{"formula": "scandium fluoride (ScF3)", "sg": "Pm-3m, no. 221", "xc": "r2SCAN+D4", "volume of the unit cell [Å³]": 65.20, "number of atoms in the cell": 4}
{"formula": "Ba2CuAl7", "sg": "P-4m2", "xc": "DFT-r2SCAN", "volume of the unit cell (10 atoms) [Å³]": 229.6, "volume per atom [Å³]": 22.96}
{"formula": "Li3PTe2Se2", "sg": "Pc", "xc": "SOGGA", "volume of the unit cell [Å³]": 401.2, "number of formula units Z": 2}
{"formula": "AlWO4F", "sg": "C2/c, no. 15", "xc": "DFT-r2SCAN", "volume of the unit cell [Å³]": 390.9, "number of atoms in the cell": 28, "volume per atom [Å³]": 13.96}
{"formula": "CsLiGeF6", "sg": "P312", "xc": "PET-MAD-S 1.6 (machine-learned potential)", "volume of the unit cell [Å³]": 149.6, "number of atoms in the cell": 9}
{"formula": "NiSnN2", "sg": "P3m1", "xc": "DFT-PBE", "volume of the unit cell (4 atoms) [Å³]": 52.31, "volume per atom [Å³]": 13.08}
{"formula": "magnesium tin oxide (MgSnO2)", "sg": "Ama2, no. 40", "xc": "DFT-PBEsol", "volume of the unit cell (32 atoms) [Å³]": 535.7, "volume per atom [Å³]": 16.74}
{"formula": "half-Heusler ScNiSb", "sg": "F-43m", "xc": "DFT (LDA)", "volume of the unit cell [Å³]": 212.9, "number of formula units Z": 4, "volume per atom [Å³]": 17.74}
{"formula": "Nb2PN", "sg": "P6_3/mmc, no. 194", "xc": "DFT-PBEsol", "volume of the unit cell [Å³]": 104.6, "number of atoms in the cell": 8, "volume per atom [Å³]": 13.07}
{"formula": "Cd2HgS3", "sg": "Imm2", "xc": "PET-OMAD-S (machine-learned potential)", "volume of the unit cell (Z = 2) [Å³]": 299.0}
{"formula": "delta-Al3Ni2", "sg": "P-3m1, no. 164", "xc": "MACE-MPA-0 (machine-learned potential)", "volume of the unit cell [Å³]": 69.25, "number of atoms in the cell": 5}
{"formula": "MgZnS2", "sg": "P-4m2", "xc": "DFT-PBEsol", "volume of the unit cell [Å³]": 84.84, "number of formula units Z": 1}
{"formula": "barium magnesium selenide (BaMg2Se3)", "sg": "Cmc2_1, no. 36", "xc": "DFT-r2SCAN", "volume of the unit cell (24 atoms) [Å³]": 755.8}
{"formula": "hexagonal close-packed Zn", "xc": "PBE+D3", "volume of the unit cell (2 atoms) [Å³]": 29.26}
{"formula": "Mg2HfO4", "sg": "C2/m", "xc": "DFT-r2SCAN", "volume of the unit cell [Å³]": 176.8, "number of atoms in the cell": 14}
{"formula": "La2MgZrO6", "sg": "R-3", "xc": "DFT-r2SCAN", "volume of the unit cell (hexagonal axes, Z = 3) [Å³]": 395.4}
{"formula": "Ti2FePt2CuAl2", "sg": "P-4m2", "xc": "DFT-r2SCAN", "volume of the unit cell (Z = 1) [Å³]": 113.1}
{"formula": "lanthanum sodium oxide (LaNaO2)", "sg": "R-3m, no. 166", "xc": "WC", "volume of the unit cell (hexagonal axes) [Å³]": 238.1, "number of formula units Z": 3}
{"formula": "AuCu2AsSe4", "sg": "P-42m, no. 111", "xc": "PW91", "volume of the unit cell (Z = 1) [Å³]": 192.2}
{"formula": "HfNbZr2O8", "sg": "I-42m", "xc": "MACE-MPA-0 (machine-learned potential)", "volume of the unit cell [Å³]": 274.8, "number of atoms in the cell": 24}
{"formula": "Hf4S5Se3", "sg": "Cm", "xc": "DFT-PBEsol", "volume of the unit cell [Å³]": 551.6, "number of formula units Z": 2, "volume per atom [Å³]": 22.98}
{"formula": "SnPb2CGe2", "sg": "I-4m2, no. 119", "xc": "DFT-r2SCAN", "volume of the unit cell [Å³]": 315.3, "number of formula units Z": 2}
{"formula": "LaYRuPd", "sg": "F-43m", "xc": "DFT-r2SCAN", "volume of the unit cell (16 atoms) [Å³]": 350.9, "volume per atom [Å³]": 21.93}
{"formula": "BiInO3", "sg": "Pnma", "xc": "DFT-r2SCAN", "volume of the unit cell [Å³]": 274.7, "number of atoms in the cell": 20, "volume per atom [Å³]": 13.74}
{"formula": "titanium copper indium carbide (Ti4CuInC2)", "sg": "P-6m2, no. 187", "xc": "HSE03", "volume of the unit cell [Å³]": 111.9, "number of atoms in the cell": 8, "volume per atom [Å³]": 13.98}
{"formula": "sodium hafnium fluoride (Na2HfF6)", "sg": "P-31m, no. 162", "xc": "DFT-r2SCAN", "volume of the unit cell [Å³]": 123.4, "number of formula units Z": 1}
{"formula": "V7Co", "sg": "Im-3m", "xc": "DFT-r2SCAN", "volume of the unit cell [Å³]": 202.9, "number of formula units Z": 2, "volume per atom [Å³]": 12.68}
{"formula": "hafnium tungsten nitride (HfW2N3)", "sg": "I4/mmm, no. 139", "xc": "MACE-MPA-0 (machine-learned potential)", "volume of the unit cell [Å³]": 133.0, "number of atoms in the cell": 12}
{"formula": "AgInSn", "sg": "Cm", "xc": "PET-OMat-S (machine-learned potential)", "volume of the unit cell (6 atoms) [Å³]": 144.2}
{"formula": "Mn-Fe-Ni compound MnFe2Ni3", "sg": "P2/m, no. 10", "xc": "PET-OMat-S (machine-learned potential)", "volume of the unit cell (Z = 1) [Å³]": 68.46}
{"formula": "manganese mercury telluride (Mn3HgTe4)", "sg": "Pm, no. 6", "xc": "r2SCAN+rVV10", "remark": "not the ground state", "volume of the unit cell [Å³]": 259.7, "number of formula units Z": 1}
{"formula": "Mn-Ni compound Mn3Ni", "sg": "Pm-3m, no. 221", "xc": "DFT-r2SCAN", "remark": "doubtful: a missing or small moment may come from starting with too little spin, or none", "volume of the unit cell [Å³]": 41.42, "number of atoms in the cell": 4}